{"compound": "(NO2)PF6", "space_group": "R-3", "method": "optB86b-vdW", "cell volume V (hexagonal axes, Z = 3) [Å³]": 365.1}
{"compound": "BiO2", "space_group": "I41/amd", "method": "DFT (LDA)", "cell volume V [Å³]": 207.5, "number of atoms in the cell": 12}
{"compound": "Ba2RuPbO6", "space_group": "P4/mmm", "method": "DFT-PBEsol", "cell volume V [Å³]": 146.5, "number of atoms in the cell": 10, "volume per atom [Å³]": 14.65}
{"compound": "Au2NiSn", "space_group": "P4/mmm", "method": "HSE12s", "cell volume V [Å³]": 69.70, "number of atoms in the cell": 4, "volume per atom [Å³]": 17.42}
{"compound": "FeB-type titanium monosilicide", "space_group": "Pnma", "method": "MACE-MPA-0 (machine-learned potential)", "cell volume V [Å³]": 117.8, "number of atoms in the cell": 8}
{"compound": "Mg2Ir2LiZn3", "space_group": "C222", "method": "DFT-r2SCAN", "cell volume V (Z = 2) [Å³]": 228.8}
{"compound": "Ga2AlBAs4", "space_group": "R3m", "method": "DFT-HSE06", "cell volume V (hexagonal axes) [Å³]": 493.8, "number of formula units Z": 3}
{"compound": "Na7LuSeS", "space_group": "P3m1", "method": "DFT-r2SCAN", "cell volume V [Å³]": 332.5, "number of atoms in the cell": 10}
{"compound": "RbHg2InTe4", "space_group": "I222", "method": "DFT-HSE06", "cell volume V [Å³]": 651.7, "number of formula units Z": 2}
{"compound": "Pb4ZnSeTe4", "space_group": "Cm", "method": "DFT-PBEsol", "cell volume V [Å³]": 618.0, "number of formula units Z": 2, "volume per atom [Å³]": 30.90}
{"compound": "MoNi5", "space_group": "Cmmm", "method": "DFT-HSE06", "cell volume V [Å³]": 133.8, "number of formula units Z": 2}
{"compound": "AuCuAl4", "space_group": "Cccm", "method": "EAM (force field)", "cell volume V (Z = 4) [Å³]": 414.2}